Computed values

## CsTa3O6(SeO3)2 [P-3m1], on the r2SCAN structure
QSGW results
calculated E_g: 6.0 eV

## MgCrIr2 [P4/mmm]
r2SCAN results
average Bader volume of Mg: 4.8 Å³
average Bader volume of Cr: 8.9 Å³
average Bader volume of Ir: 21.5 Å³

## monoclinic Ca2MgGa3 [Cm]
r2SCAN results
Drude plasma frequency: 3.58 eV
Fermi velocity v_F (rms): 6.13 ×10⁵ m/s
ρ_0λ product: 24.0 ×10⁻¹⁶ Ω m²
minimum plasma frequency: 2.55 eV
largest principal value of ω_p: 4.03 eV
ρ_0λ along the best axis: 19.1 ×10⁻¹⁶ Ω m²

## Ir5Ga3 [Cmmm], 193Ir Mössbauer spectrum
r2SCAN results
average isomer shift relative to Ir metal: -0.74 mm/s